AlNbO$_4$ [I$\bar{4}$m2, #119] by PET-OMat-S+D3(BJ) (machine-learned potential) → unit cell volume 140.4 Å³, number of atoms in the cell 12, volume per atom 11.70 Å³
Ba$_2$Ag$_2$ZnO$_2$Se$_2$ [I4/mmm, #139] by LDA+U → unit cell volume 331.0 Å³, number of formula units Z 2
PbSb2O6-type CaSb2O6 [P-31m] by LAK → unit-cell volume (9 atoms) 121.3 Å³
ZrNi$_2$Cd$_3$ [P6/mmm, #191] by LDA → unit cell volume (6 atoms) 101.6 Å³, volume per atom 16.94 Å³
Ba2Ag6As5 [I4/mmm] by r²SCAN → unit-cell volume (26 atoms) 591.7 Å³
CdHg$_2$Te$_3$ [I$\bar{4}$m2, #119] by PET-OMAD-S (machine-learned potential) → volume of the unit cell 414.2 Å³, number of atoms in the cell 12
BaSrHgSn [F-43m] by PET-OMAD-S (machine-learned potential) → volume of the conventional unit cell 535.5 Å³, number of formula units Z 4, volume per atom 33.47 Å³
Al2CO [R3m] by PBE+D3(BJ) → unit cell volume (hexagonal axes) 136.4 Å³, number of formula units Z 3, volume per atom 11.36 Å³
Hf$_3$ZrTi$_2$N$_6$ [P4/mmm, #123] by GGA-PBEsol → unit cell volume (Z = 1) 130.5 Å³
Sc$_2$TcAg$_2$ [I4/mmm, #139] by r²SCAN → unit-cell volume (Z = 2) 180.2 Å³
Na$_2$MgSi$_5$O$_{12}$ clinopyroxene by r²SCAN → cell volume V 406.4 Å³, number of formula units Z 2
ScZn2S3F [P-6m2] by GGA-PBEsol → unit-cell volume 106.1 Å³, number of atoms in the cell 7
anatase TiO$_2$ by HSE → cell volume 135.9 Å³, number of atoms in the cell 12
Cs$_4$Zn$_7$Sn$_6$Sb$_{10}$ [R3c, #161] by HSE → unit cell volume (hexagonal axes, 162 atoms) 5109 Å³
Tl2I3Br [I4mm] by r²SCAN → volume of the unit cell 509.2 Å³, number of atoms in the cell 12, volume per atom 42.43 Å³
Fe$_6$Co [R$\bar{3}$m, #166] by r²SCAN → cell volume (hexagonal axes) 241.5 Å³, number of formula units Z 3, volume per atom 11.50 Å³